Simulation summary

According to r2SCAN shifted to the HSE06 gap, BeCdGe2P4 (I-4) has a calculated absorption threshold measured from the band-gap energy of 0.42 eV, a lowest photon energy with direct absorption coefficient α_dir ≥ 10 μm⁻¹ of 2.59 eV, an α_dir(589 nm) of 0.78 per μm and an ideal PCE at 0.5 μm absorber thickness (direct transitions only) of 15.9 %.
At the r2SCAN+rVV10 shifted to the HSE06 gap level, CsNdHgTe3 (Cmcm) (remark: 4f levels left out) shows a calculated absorption threshold measured from the band-gap energy of 0.18 eV, a lowest photon energy with direct absorption coefficient α_dir ≥ 10 μm⁻¹ of 2.59 eV, an α_dir(589 nm) of 3.3 per μm and an ideal PCE at 0.5 μm absorber thickness (direct transitions only) of 23.7 %.
At the r2SCAN+rVV10 shifted to the HSE06 gap level, Y2CuInSe4 (Cmcm) shows a calculated absorption threshold measured from the band-gap energy of 0.51 eV, a lowest photon energy with direct absorption coefficient α_dir ≥ 10 μm⁻¹ of 2.87 eV, an α_dir(589 nm) of 2.2 per μm and an ideal PCE at 0.5 μm absorber thickness (direct transitions only) of 17.3 %.
According to r2SCAN+rVV10 shifted to the HSE06 gap, NaSr2PuTe4 (P2/m) has a calculated absorption threshold measured from the band-gap energy of 0.19 eV, a lowest photon energy with direct absorption coefficient α_dir ≥ 10 μm⁻¹ of 3.09 eV, an α_dir(589 nm) of 2.5 per μm and an ideal PCE at 0.5 μm absorber thickness (direct transitions only) of 23.4 %.
According to r2SCAN shifted to the HSE06 gap+SOC, K2AcNpO6 (P21/c) has a calculated absorption threshold measured from the band-gap energy of 0.40 eV, a lowest photon energy with direct absorption coefficient α_dir ≥ 10 μm⁻¹ of 4.52 eV, an α_dir(589 nm) of 0.00 per μm and an ideal PCE at 0.5 μm absorber thickness (direct transitions only) of 5.2 %.
According to r2SCAN shifted to the HSE06 gap, Rb2Li2PuO6 (R-3m) has a calculated absorption threshold measured from the band-gap energy of 0.07 eV, a lowest photon energy with direct absorption coefficient α_dir ≥ 10 μm⁻¹ of 3.65 eV, an α_dir(589 nm) of 0.00 per μm and an ideal PCE at 0.5 μm absorber thickness (direct transitions only) of 8.5 %.
At the r2SCAN shifted to the HSE06 gap level, Ag2MgSiSe3S (Cm) shows a calculated absorption threshold measured from the band-gap energy of 0.19 eV, a lowest photon energy with direct absorption coefficient α_dir ≥ 10 μm⁻¹ of 3.44 eV, an α_dir(589 nm) of 1.1 per μm and an ideal PCE at 0.5 μm absorber thickness (direct transitions only) of 18.3 %.
According to r2SCAN+rVV10 shifted to the HSE06 gap, PdSe2S4Cl2 (P-1) has a calculated absorption threshold measured from the band-gap energy of 0.09 eV, a lowest photon energy with direct absorption coefficient α_dir ≥ 10 μm⁻¹ of 3.16 eV, an α_dir(589 nm) of 0.00 per μm and an ideal PCE at 0.5 μm absorber thickness (direct transitions only) of 14.1 %.
According to r2SCAN+rVV10 shifted to the HSE06 gap, C26H20N2O2S4 (P-1) has a calculated absorption threshold measured from the band-gap energy of 0.14 eV, a lowest photon energy with direct absorption coefficient α_dir ≥ 10 μm⁻¹ of 2.18 eV, an α_dir(589 nm) of 1.4 per μm and an ideal PCE at 0.5 μm absorber thickness (direct transitions only) of 13.6 %.
At the r2SCAN shifted to the HSE06 gap level, TlHF3 (C2/c) shows a calculated absorption threshold measured from the band-gap energy of 0.04 eV, a lowest photon energy with direct absorption coefficient α_dir ≥ 10 μm⁻¹ of 4.19 eV, an α_dir(589 nm) of 0.00 per μm and an ideal PCE at 0.5 μm absorber thickness (direct transitions only) of 7.9 %.
At the r2SCAN shifted to the HSE06 gap+SOC level, CsTl (Fddd) shows a calculated absorption threshold measured from the band-gap energy of 0.05 eV, a lowest photon energy with direct absorption coefficient α_dir ≥ 10 μm⁻¹ of 0.83 eV, an α_dir(589 nm) of 51 per μm and an ideal PCE at 0.5 μm absorber thickness (direct transitions only) of 12.7 %.
According to r2SCAN shifted to the HSE06 gap, RbInH2 (Cmcm) has a calculated absorption threshold measured from the band-gap energy of 0.04 eV, a lowest photon energy with direct absorption coefficient α_dir ≥ 10 μm⁻¹ of 1.75 eV and an ideal PCE at 0.5 μm absorber thickness (direct transitions only) of 30.7 %.